{"compound": "CdZn3Se3Te", "space_group": "R3m", "method": "hybrid DFT (HSE06)", "cell volume V (hexagonal axes) [Å³]": 622.9, "number of formula units Z": 3}
{"compound": "AlGaP2Te6Se2", "space_group": "P1", "method": "r²SCAN+D3(BJ)-ATM", "cell volume V (12 atoms) [Å³]": 372.4, "volume per atom [Å³]": 31.03}
{"compound": "CdNi(CN)4", "space_group": "Immm", "method": "DFT (r2SCAN)", "cell volume V [Å³]": 343.6, "number of formula units Z": 2}
{"compound": "LuScRh2", "space_group": "Fm-3m", "method": "DFT (r2SCAN)", "cell volume V (16 atoms) [Å³]": 280.8, "volume per atom [Å³]": 17.55}